Within rigid-ion Morse (force field), cubic BaZrO3 in Pm-3m is found to have a unit-cell volume of 73.89 Å³ and a number of formula units Z of 1.

galena (PbS) was studied in PBE, where its unit-cell volume (Z = 4) equals 215.4 Å³.